DFT results

| Compound | Space group | Functional | Result |
|---|---|---|---|
| Zr$_2$InC | R-3m, rhombohedral | MACE-MPA-0 (machine-learned potential) | unit cell volume (hexagonal axes) 221.2 Å³; number of atoms in the cell 12 |
| Bi$_3$O$_2$S$_3$ | I4/mmm, tetragonal | r²SCAN+rVV10 | cell volume V 657.3 Å³; number of atoms in the cell 32; volume per atom 20.54 Å³ |
| NaBa$_2$VO$_5$ | I4cm, tetragonal | r²SCAN | unit cell volume 623.5 Å³; number of atoms in the cell 36 |
| BaMo$_2$O$_6$ | Fm-3m, cubic | r²SCAN+rVV10 | volume of the unit cell 477.4 Å³; number of formula units Z 4 |
| ScAgSe$_2$ | P-3m1, trigonal | r²SCAN | volume of the conventional unit cell (Z = 1) 87.25 Å³ |
| Sc$_3$GaN$_4$ | P4/mmm, tetragonal | GGA-PBE | unit cell volume 89.06 Å³; number of formula units Z 1 |
| Ta4AlC3 | P63/mmc | r²SCAN | volume of the unit cell (16 atoms) 204.3 Å³ |
| La$_3$Sn$_2$Ga | P-3m1, trigonal | r²SCAN | cell volume V (6 atoms) 180.4 Å³ |
| Hf$_2$TaAlC$_2$ | P6$_3$/mmc, hexagonal | r²SCAN | cell volume 174.2 Å³; number of atoms in the cell 12 |
| Ag$_2$MgGeS$_2$Te$_2$ | Fmm2, orthorhombic | PET-OMat-S (machine-learned potential) | unit cell volume (Z = 4) 877.3 Å³; volume per atom 27.42 Å³ |
| MgNbVO$_2$F$_8$ | Cm, monoclinic | r²SCAN+rVV10 | cell volume V 379.0 Å³; number of atoms in the cell 26 |
| orthorhombic Sr$_2$Ge | Pnma, orthorhombic | r²SCAN | conventional cell volume (12 atoms) 404.5 Å³; volume per atom 33.71 Å³ |